1. rhombohedral BaTiO₃(112̄0)/BaMg₂As₂(0001) heterointerface: r2SCAN+rVV10 with HSE06 band edges ΔEv (film relative to the substrate) -3.38 eV, ΔEc (film relative to the substrate) -1.29 eV
2. RbRe2O2F9 (P2/c): r2SCAN+rVV10 electron affinity (EA) of a single layer 4.92 eV, vertical distance between the top and bottom atoms of a layer 7.11 Å, interlayer distance in the bulk crystal 6.94 Å, min. interlayer contact length 2.89 Å
3. Ga₇AlAs₈ (F4̄3m, no. 216): r²SCAN slope of Eg(T) at T = 300 K -0.39 meV/K, zero-point renormalisation (ZPR) of Eg -69 meV, band gap renormalization at 300 K -148 meV, change in band gap from 0 to 300 K -79 meV, average electronic dielectric constant 11.10
4. YAgSb₂(100) slab (P4/nmm, no. 129), terminated by YAgSb₂ over YAgSb₂: r²SCAN surface energy γ 0.96 J m-2